DFT results

compound  method  result
InAs/Ga0.375In0.625As heterostructure, strained to In0.81Al0.19As (001)  HSE06 + spin-orbit coupling  conduction band discontinuity ΔEc (positive if higher in the second layer) 0.0604 eV; valence band discontinuity ΔEv (positive if higher in the first layer) 0.00155 eV; calculated energy gap of the first layer 0.313 eV; calculated energy gap of the second layer 0.375 eV
β-AlGaO3/β-Al1.25In0.25Ga0.5O3 heterostructure, strained to β-AlGaO3 (001)  a dielectric-dependent hybrid + spin-orbit coupling  conduction band discontinuity ΔEc (positive if higher in the second layer) -0.307 eV; calculated energy gap of the first layer 6.349 eV; calculated energy gap of the second layer 6.066 eV
Mg0.9375Zn0.0625Se/Zn0.0625Cd0.9375S0.5625Se0.4375 heterostructure, strained to InP (001)  HSE06 + spin-orbit coupling  conduction band discontinuity ΔEc (positive if higher in the second layer) -1.139 eV; valence band discontinuity ΔEv (positive if higher in the first layer) -0.507 eV; calculated energy gap of the first layer 3.398 eV; calculated energy gap of the second layer 1.753 eV
Cd0.5625Mg0.4375S0.375Se0.625/Hg0.3125Zn0.25Cd0.4375S on InP(001)  HSE06 + spin-orbit coupling  conduction band discontinuity ΔEc (positive if higher in the second layer) -0.621 eV; valence band discontinuity ΔEv (positive if higher in the first layer) -0.242 eV; calculated energy gap of the first layer 2.41 eV; calculated energy gap of the second layer 1.55 eV